Task: estimate the PBEsol result for A15 Mo$_{3}$Ge (space group Pm-3n).
Answer: volume of the unit cell 117.8 Å³ and number of atoms in the cell 8

Q: What does PET-MAD-S 1.6 (machine-learned potential) give for RaPdO$_{3}$ (space group P6$_{3}$mc)?
A: The volume of the unit cell is 152.8 Å³ and the number of atoms in the cell is 10.

Q: What does GFN1-xTB (tight binding) give for SnSi$_{2}$ (space group P-3m1)?
A: The volume of the unit cell is 149.2 Å³ and the number of formula units Z is 2.

Q: What does HSE06 give for RuW3O8 (space group Immm)?
A: The volume of the unit cell (Z = 2) is 262.6 Å³ and the volume per atom is 10.94 Å³.

Q: What does rVV10 give for aluminum nitride (space group Fm-3m)?
A: The volume of the unit cell is 69.07 Å³, the number of formula units Z is 4 and the volume per atom is 8.633 Å³.

Task: estimate the LDA result for FeB2 (space group P6/mmm).
Answer: volume of the unit cell 20.44 Å³ and number of atoms in the cell 3

Task: estimate the HSE06+D3(BJ) result for BiInSb$_{2}$S$_{6}$ (space group Cm).
Answer: volume of the unit cell 465.2 Å³ and number of atoms in the cell 20

Task: estimate the HSE06 result for Mg$_{2}$LaZn$_{2}$ (space group I4/mmm).
Answer: volume of the unit cell (10 atoms) 234.5 Å³

Q: What does r2SCAN+D4 give for metaarsenic acid (space group P1)?
A: The volume of the unit cell (10 atoms) is 93.00 Å³.

Task: estimate the EAM (force field) result for CoPt$_{3}$Cu$_{2}$ (space group P3m1).
Answer: volume of the unit cell (6 atoms) 78.52 Å³

Q: What does LDA give for In$_{2}$GaP$_{3}$ (space group Cm)?
A: The volume of the unit cell (24 atoms) is 551.9 Å³.

Q: What does PBE+D3(BJ) give for MgSn$_{3}$O$_{4}$ (space group Cm)?
A: The volume of the unit cell (Z = 2) is 255.3 Å³.

Q: What does PBE give for LaSc2S4Br (space group P4/mmm)?
A: The volume of the unit cell (8 atoms) is 237.8 Å³.

Q: What does r2SCAN+U+rVV10 give for Mn$_{2}$I$_{3}$Cl (space group C2/m)?
A: The volume of the unit cell is 777.1 Å³ and the number of formula units Z is 4.

Q: What does mBEEF give for Y$_{2}$AgC (space group R-3m)?
A: The volume of the unit cell (hexagonal axes, Z = 3) is 255.5 Å³ and the volume per atom is 21.30 Å³.

Task: estimate the PBEsol result for La$_{2}$GaTe (space group Cmcm).
Answer: volume of the unit cell 482.2 Å³, number of atoms in the cell 16 and volume per atom 30.14 Å³

Task: estimate the r2SCAN+U result for Mn$_{2}$FeGaO$_{6}$ (space group R3).
Answer: volume of the unit cell (hexagonal axes, Z = 3) 301.2 Å³

Q: What does r2SCAN give for EuBeP (space group P-6m2)?
A: The volume of the unit cell is 53.88 Å³ and the number of formula units Z is 1.

Q: What does rVV10 give for KZn4(BO3)3 (space group #13)?
A: The volume of the unit cell is 438.6 Å³ and the number of formula units Z is 2.

Task: estimate the PET-MAD-S 1.6 (machine-learned potential) result for Sc$_{2}$Ir$_{3}$Ga (space group P-3m1).
Answer: volume of the unit cell (12 atoms) 187.0 Å³

Q: What does PBEsol give for Cu$_{3}$TaSeS$_{3}$ (space group R3m)?
A: The volume of the unit cell (hexagonal axes, 24 atoms) is 491.2 Å³ and the volume per atom is 20.47 Å³.

Task: estimate the PBE result for LaSH (space group P4/nmm).
Answer: volume of the unit cell 109.1 Å³, number of formula units Z 2 and volume per atom 18.19 Å³

Task: estimate the MS2 result for TaZr$_{2}$Si$_{3}$C$_{6}$ (space group P3m1).
Answer: volume of the unit cell 154.5 Å³ and number of formula units Z 1

Task: estimate the PBEsol result for SnGePb$_{6}$ (space group Amm2).
Answer: volume of the unit cell 472.5 Å³, number of formula units Z 2 and volume per atom 29.53 Å³

Q: What does r2SCAN+D4 give for Mo$_{3}$Te$_{4}$ (space group R-3)?
A: The volume of the unit cell (hexagonal axes) is 1082 Å³ and the number of atoms in the cell is 42.

Task: estimate the r2SCAN result for HfAsP (space group P4/nmm).
Answer: volume of the unit cell 104.7 Å³ and number of formula units Z 2

Task: estimate the PBE result for cubic Laves phase PuNi$_{2}$.
Answer: volume of the unit cell (24 atoms) 362.6 Å³

Q: What does PET-OMAD-S (machine-learned potential) give for Mg$_{2}$PdSi$_{2}$ (space group P4/mbm)?
A: The volume of the unit cell is 165.0 Å³ and the number of atoms in the cell is 10.

Q: What does r2SCAN give for Cr$_{2}$VTe$_{4}$ (space group C2/m)?
A: The volume of the unit cell (14 atoms) is 350.8 Å³ and the volume per atom is 25.06 Å³.

Task: estimate the vdW-DF3-opt2 result for ZrGeTe$_{4}$ (space group Cmc2$_{1}$).
Answer: volume of the unit cell (24 atoms) 704.2 Å³

Q: What does LDA give for PZT 50/50 (space group P4/mmm)?
A: The volume of the unit cell (10 atoms) is 128.9 Å³ and the volume per atom is 12.89 Å³.

Q: What does HSEsol give for TaVN$_{2}$ (space group Cmc2$_{1}$)?
A: The volume of the unit cell is 150.6 Å³ and the number of atoms in the cell is 16.